Calculated properties

formula	symmetry	method	per-atom electron population of the occupied Cu(3d) states	band center ε_3d − EF of occupied Cu states [eV]	per-atom electron population of the occupied Ga(4s) states	band center ε_4s − EF of occupied Ga states [eV]	per-atom electron population of the occupied Ga(4p) states	band center ε_4p − EF of occupied Ga states [eV]
Sr2Cu3GaGe4	P-4m2	r²SCAN	9.7	-3.31	1.1	-7.20	2.2	-4.33